DFT results

formula	space group	case	theory	remark	result	measured
orthorhombic RaBa$_{2}$Sb$_{2}$	Pnma	-	r2SCAN+rVV10	-	energy cost of separating out antimony as the elemental solid 2.34 eV per Sb atom	-
AuIn2Sn	P-6m2	-	DFT-PBEsol	-	electronic density of states near the Fermi level (within about 0.2 eV) 0.401 states/eV per atom; Drude ħω_p (rms average over x, y and z) 8.101 eV; unscreened plasma energy in the basal plane 7.950 eV; intraband plasma frequency ω$_{p}$ (E ∥ c) 8.395 eV; mean ρ$_{0}$ × λ over crystal directions 9.623 10⁻¹⁶ Ω m²; bulk resistivity × MFP, basal plane 10.03 10⁻¹⁶ Ω m²	-
Ti7C4O4	P3m1	-	r2SCAN+rVV10	-	net magnetization 0.00 μB/atom	-
tetragonal NiFeReO$_{6}$	P$\bar{4}$2$_{1}$m	-	a test of r2SCAN+U's magnetic order (no splitting calculated)	-	HSE06-calculated average altermagnetic (AM) splitting of opposite-spin bands 0.000 eV	-
tetragonal AlB$_{2}$P$_{2}$As	I$\bar{4}$m2	+0.5% uniaxial strain along [001]	DFT-PBEsol	-	lowest optical-branch frequency at the BZ center (negative for an imaginary mode) 143.6 cm^-1; lattice thermal conductivity (κ$_{xx}$ + κ$_{yy}$ + κ$_{zz}$)/3 at room temperature 112.1 W m-1 K-1; in-plane (⊥ c) lattice thermal conductivity at room temperature 134.9 W m-1 K-1; direction-averaged lattice contribution to the thermal conductivity at room temperature with every element isotopically pure 114.3 W m-1 K-1	-
Mn2ReO6	P42/mnm	-	DFT-r2SCAN	the magnetic order is undecided	maximum local magnetic moment 3.36 μB; μ$_{0M}$ 1.12 T; Fermi-level spin polarization magnitude 100 %; energy gain of the FM state over the most stable alternative spin configuration 2 meV per magnetic atom	-
rhombohedral ThPa$_{2}$Hf$_{2}$P$_{5}$	R3m	-	DFT-r2SCAN	-	ρ$_{calc}$ 9.61 g/cm³; energy above the convex hull of competing phases 34 meV atom⁻¹; cohesive energy 6.31 eV/atom; density of states at the Fermi energy 0.78 per eV per atom	-
2H-SiC	P63mc	+3% biaxial strain in the (0001) plane	DFT-PBE	-	energy difference ΔE with respect to the unstrained lattice 31.71 meV atom⁻¹; average of the two in-plane principal stresses (tension taken as positive) 15.45 GPa	-
rhombohedral ordered Ga$_{0.75}$Al$_{0.25}$P	R3m	-	DFT (LDA)	-	calculated electronic band gap 1.39 eV	-
Zn(NH3)I	C2/m	-	HSE06+D3	-	calculated smallest direct gap 3.24 eV; ρ$_{calc}$ 3.30 g/cm³; energy above the convex hull of competing phases 17 meV atom⁻¹	-
orthorhombic GdPt$_{2}$Si	Pnma	-	DFT-r2SCAN	-	maximum local magnetic moment 7.05 μB; μ$_{0M}$ 1.18 T; Fermi-level spin polarization magnitude 19 %; energy gain of the FM state over the most stable alternative spin configuration 6 meV per magnetic atom	-
D019 Fe3Sn	P63/mmc	-	DFT-r2SCAN	-	ρ$_{calc}$ 8.38 g/cm³; energy above the convex hull of competing phases 64 meV atom⁻¹; cohesive energy 4.25 eV/atom; density of states at the Fermi energy 0.56 per eV per atom	-
tetragonal ordered In$_{0.25}$Al$_{0.75}$P	P$\bar{4}$m2	on the lattice of InGa3P4	PBEsol+D3	-	calculated electronic band gap 1.38 eV	-
orthorhombic LuFeO3	Pnma	double counting: following, kelvin: 600	PBEsol+DMFT at 600 K	-	spectral weight on magnetic ions normalised to the total at the poorer edge of the DMFT energy gap, assigned 0 if there is no gap or a broad band sets it 40 %	-
rhombohedral BaTiO$_{3}$	R3m	-	GW (G0W0@LDA)	-	calculated smallest direct gap 4.168 eV	BaTiO3 (tetragonal, P4mm): smallest direct gap 3.05 eV (single crystal, 298 K, from k^2 extrapolation, optical absorption edge)
monoclinic ZnMoCl$_{4}$	C2/c	-	r2SCAN+U+rVV10	-	maximum local magnetic moment 2.80 μB; μ$_{0M}$ 0.00 T; energy gain of the FM state over the most stable alternative spin configuration -5 meV per magnetic atom	-
chalcopyrite-type ZnGeP$_{2}$	-	-	r2SCAN+rVV10	-	net magnetization 0.00 μB/atom	-
orthorhombic SrNb$_{2}$O$_{6}$	Pbcn	-	DFT-r2SCAN	-	net magnetization 0.00 μB/atom	-
InP	-	-	DFT-PBEsol	-	calculated smallest direct gap 0.558 eV	band gap 1.34 eV (zinc blende, 300 K)
orthorhombic Ca$_{3}$In$_{2}$As$_{4}$	Pnnm	-	DFT-r2SCAN	-	net magnetization 0.00 μB/atom	-
tetragonal ordered Sc$_{0.5}$In$_{0.5}$N	P4/mmm	+3.6% shear strain between [001] and [110]	DFT-PBE	-	energy difference ΔE with respect to the unstrained lattice 6.354 meV atom⁻¹; σ$_{shear}$ 4.588 GPa	-
monoclinic GeSiH$_{6}$Br$_{2}$	Cm	-	r2SCAN+D4	-	net magnetization 0.00 μB/atom	-
tetragonal LaPtP	I4$_{1}$md	-	DFT-PBE	-	ρ$_{calc}$ 9.45 g/cm³; energy above the convex hull of competing phases -105 meV atom⁻¹; cohesive energy 5.82 eV/atom; density of states at the Fermi energy 0.47 per eV per atom	-
trigonal Ga$_{4}$TeSe$_{2}$S	P3m1	-1.2% biaxial strain in the (0001) plane	HSE06@PBE	-	calculated smallest direct gap 1.255 eV	-